formula & space group & functional & theoretical band gap with SOC [eV] \\
\hline
TaVTe4 & P2/m & r²SCAN+rVV10 & 0.00 \\
La2Pd4GaSb3 & P-4m2 & r2SCAN & 0.00 \\
GeW6O18 & Amm2 & r²SCAN+U & 0.00 \\
Mg3Ir4Ga4 & Immm & r2SCAN & 0.00 \\
Y2AuGa3 & Fmmm & r2SCAN & 0.00 \\
SrAgTe2Se4 & I-42m & r²SCAN+rVV10 & 0.00 \\
antimony phosphide (SbP) & C2 & HSE06 & 0.00 \\
NbOsTe4 & Pmn21 & HSE06 & 0.00 \\